Simulation summary

| Compound | Symmetry | Case | Functional | Remark | Result |
|---|---|---|---|---|---|
| AlInPd2 | Fm-3m, #225 | - | r²SCAN, harmonic | - | upper-to-lower edge frequency ratio of the lowest phonon band gap (r2SCAN, 1 if no gap) 1.14; r2SCAN ZPE 25.3 meV per atom; vibrational entropy S_vib at 298 K (r2SCAN) 158.0 J/(mol K) |
| BaPbSi2O6 | Cmcm | - | r²SCAN, harmonic | - | upper-to-lower edge frequency ratio of the lowest phonon band gap (r2SCAN, 1 if no gap) 1.06; r2SCAN ZPE 77.7 meV per atom; vibrational entropy S_vib at 298 K (r2SCAN) 222 J/(mol K) |
| O4RhSb | I41md, #109 | - | r²SCAN, harmonic | - | upper-to-lower edge frequency ratio of the lowest phonon band gap (r2SCAN, 1 if no gap) 1.47; r2SCAN ZPE 76.1 meV per atom; vibrational entropy S_vib at 298 K (r2SCAN) 98.4 J/(mol K) |
| AsIn4Se | P-3m1, #164 | - | r²SCAN+rVV10, harmonic | - | upper-to-lower edge frequency ratio of the lowest phonon band gap (r2SCAN, 1 if no gap) 1; r2SCAN ZPE 17.4 meV per atom; vibrational entropy S_vib at 298 K (r2SCAN) 282.0 J/(mol K) |
| Hf3Li2Mg2N6 | R-3m, #166 | - | r²SCAN, harmonic | - | upper-to-lower edge frequency ratio of the lowest phonon band gap (r2SCAN, 1 if no gap) 1; r2SCAN ZPE 71.7 meV per atom; vibrational entropy S_vib at 298 K (r2SCAN) 221 J/(mol K) |
| Lu3MgN5Zr | Cm, #8 | element: Mg | r²SCAN, harmonic | - | upper-to-lower edge frequency ratio of the lowest phonon band gap (r2SCAN, 1 if no gap) 1; r2SCAN ZPE 59.2 meV per atom; vibrational entropy S_vib at 298 K (r2SCAN) 213 J/(mol K); average vibrational frequency of Mg (r2SCAN) 255 cm⁻¹; Mg-sublattice mean force constant at the r2SCAN level 101 N/m; square root of the one-axis MSD of magnesium atoms at 0 K calculated with the r²SCAN functional 0.0543 Å |
| Ga3LaO7Sr | Cmm2, #35 | - | r²SCAN, harmonic | - | upper-to-lower edge frequency ratio of the lowest phonon band gap (r2SCAN, 1 if no gap) 1.07; r2SCAN ZPE 62.6 meV per atom; vibrational entropy S_vib at 298 K (r2SCAN) 270 J/(mol K) |
| Ba6O18PtTi5 | P3m1, #156 | - | r²SCAN, harmonic | - | upper-to-lower edge frequency ratio of the lowest phonon band gap (r2SCAN, 1 if no gap) 1.01; r2SCAN ZPE 59.0 meV per atom; vibrational entropy S_vib at 298 K (r2SCAN) 666 J/(mol K) |
| Hf5ZrC4 | C2/m | - | r²SCAN, harmonic | - | upper-to-lower edge frequency ratio of the lowest phonon band gap (r2SCAN, 1 if no gap) 1.79; r2SCAN ZPE 57.2 meV per atom; vibrational entropy S_vib at 298 K (r2SCAN) 241 J/(mol K) |
| MgN2Zn2 | P-3m1, #164 | - | r²SCAN, harmonic | - | upper-to-lower edge frequency ratio of the lowest phonon band gap (r2SCAN, 1 if no gap) 1; r2SCAN ZPE 55.7 meV per atom; vibrational entropy S_vib at 298 K (r2SCAN) 115.0 J/(mol K) |
| CaH18Ru3Sr5 | P3m1, #156 | - | r²SCAN, harmonic | - | upper-to-lower edge frequency ratio of the lowest phonon band gap (r2SCAN, 1 if no gap) 1.66; r2SCAN ZPE 139.3 meV per atom; vibrational entropy S_vib at 298 K (r2SCAN) 381 J/(mol K) |
| GeSr2 | Fm-3m, #225 | element: Ge | r²SCAN, harmonic | - | upper-to-lower edge frequency ratio of the lowest phonon band gap (r2SCAN, 1 if no gap) 1; r2SCAN ZPE 19.1 meV per atom; vibrational entropy S_vib at 298 K (r2SCAN) 132.6 J/(mol K); average vibrational frequency of Ge (r2SCAN) 115 cm⁻¹; Ge-sublattice mean force constant at the r2SCAN level 60 N/m; square root of the one-axis MSD of germanium atoms at 0 K calculated with the r²SCAN functional 0.0472 Å |
| MgHgO2 | R-3m | - | r²SCAN, harmonic | - | upper-to-lower edge frequency ratio of the lowest phonon band gap (r2SCAN, 1 if no gap) 1.27; r2SCAN ZPE 59.6 meV per atom; vibrational entropy S_vib at 298 K (r2SCAN) 92.0 J/(mol K) |
| FeIrO6Sr | P312, #149 | - | harmonic phonons (r²SCAN, with PBEsol+U's Born charges) | - | upper-to-lower edge frequency ratio of the lowest phonon band gap (r2SCAN, 1 if no gap) 1.06; r2SCAN ZPE 68.0 meV per atom; vibrational entropy S_vib at 298 K (r2SCAN) 176.4 J/(mol K); constant-volume heat capacity at 298 K (r2SCAN, harmonic approximation) 169.2 J/(mol K) |
| BrInS | Pbca, #61 | - | r²SCAN+rVV10, harmonic | relaxed again to a c axis 18% shorter than its try's | upper-to-lower edge frequency ratio of the lowest phonon band gap (r2SCAN, 1 if no gap) 1.62; r2SCAN ZPE 29.3 meV per atom; vibrational entropy S_vib at 298 K (r2SCAN) 120.3 J/(mol K) |
| CuGe12P3Si16 | P1, #1 | - | r²SCAN, harmonic | - | upper-to-lower edge frequency ratio of the lowest phonon band gap (r2SCAN, 1 if no gap) 1; r2SCAN ZPE 50.5 meV per atom; vibrational entropy S_vib at 298 K (r2SCAN) 768 J/(mol K) |